When Sc<sub>4</sub>PtCu<sub>3</sub> [R-3m, rhombohedral] is calculated with r2SCAN, the shear modulus is 44.2 GPa, the Young's modulus is 117 GPa, the Poisson ratio is 0.32, the density is 6.86 g/cm³, the hydrostatic bulk modulus is 108 GPa and the universal anisotropy index is 0.16.
We ran r2SCAN on BaPdSn<sub>3</sub> (112) [I4mm, tetragonal] (Sn-terminated, with BaSn<sub>2</sub> beneath) and found that its work function is 3.76 eV.